We ran SevenNet-l3i5 (machine-learned potential) on MnP-type NiSi in Pnma and found that its unit cell volume (8 atoms) is 97.52 Å³ and its volume per atom is 12.19 Å³.
We ran rev-vdW-DF2 on SnGeO3 in Cmcm and found that its unit cell volume is 252.1 Å³ and its number of atoms in the cell is 20.
When TaZn2Tl intermetallic in P4/mmm is calculated with GGA-PBEsol, the unit cell volume (4 atoms) is 66.91 Å³ and the volume per atom is 16.73 Å³.
When NaCeIO6 in P312 is calculated with r²SCAN, the unit cell volume (9 atoms) is 136.6 Å³ and the volume per atom is 15.18 Å³.
We ran GGA-PBEsol on NdOBr in Cmme and found that its unit cell volume is 236.6 Å³ and its number of formula units Z is 4.
We ran PBEsol+D3 on ordered Cd0.5Zn0.5Se in R3m and found that its unit cell volume (hexagonal axes, 12 atoms) is 301.1 Å³.
When the calcium arsenide CaAs in P-62m is calculated with r²SCAN, the unit cell volume (12 atoms) is 317.9 Å³.
We ran r²SCAN on BaNb3O6 in R32 and found that its unit cell volume (hexagonal axes, Z = 3) is 450.3 Å³.
When Bi3SbSeTe5 in Cm is calculated with MACE-MPA-0+D3(BJ) (machine-learned potential), the unit cell volume (20 atoms) is 652.9 Å³.
We ran r²SCAN on the scandium technetium silicide Sc2TcSi2 in P4/mbm and found that its unit cell volume is 166.5 Å³, its number of atoms in the cell is 10 and its volume per atom is 16.65 Å³.
When alpha-TeO2 in P4_12_12 is calculated with r²SCAN, the unit cell volume (Z = 4) is 180.5 Å³ and the volume per atom is 15.04 Å³.
When ZrMnGeC in P-6m2 is calculated with r²SCAN (remark: doubtful), the unit cell volume (Z = 2) is 114.5 Å³ and the volume per atom is 14.31 Å³.
When Cs2InSbBrCl5 in I4mm is calculated with GGA-PBE, the unit cell volume (Z = 2) is 751.9 Å³.
When the cesium lutetium chloride Cs3LuCl6 in I4/m is calculated with r²SCAN+rVV10, the unit cell volume (Z = 2) is 729.2 Å³.
When CdPb3S3Se in R3m is calculated with HSE, the unit cell volume (hexagonal axes) is 612.7 Å³ and the number of atoms in the cell is 24.
When Mn2GeSe4 in P-42m is calculated with GGA-PBE, the unit cell volume is 178.2 Å³ and the number of atoms in the cell is 7.
When the titanium telluride Ti2Te in P6_3/mmc is calculated with mBEEF, the unit cell volume (6 atoms) is 117.9 Å³.
When wurtzite MgTe in P6_3mc is calculated with r²SCAN, the unit cell volume (Z = 2) is 135.3 Å³.
We ran r²SCAN on the lithium lanthanum fluoride LiLaF4 in I4_1/a and found that its unit cell volume (Z = 4) is 328.6 Å³.
When the lithium titanium molybdenum oxide Li2TiMoO6 in R3 is calculated with GGA-PBE, the unit cell volume (hexagonal axes, Z = 3) is 310.9 Å³.
We ran r²SCAN on SrCu3Mn4O12 in Im-3 and found that its unit cell volume (Z = 2) is 377.2 Å³ and its volume per atom is 9.430 Å³.
When Ba6Ga2N6HI in Pm is calculated with r²SCAN, the unit cell volume is 394.9 Å³, the number of atoms in the cell is 16 and the volume per atom is 24.68 Å³.
We ran r²SCAN on CuZn2SeO6 in C2/c and found that its unit cell volume is 425.2 Å³ and its number of atoms in the cell is 40.
When GaInPAs in Ima2 is calculated with GGA-PBEsol, the unit cell volume (32 atoms) is 767.9 Å³ and the volume per atom is 24.00 Å³.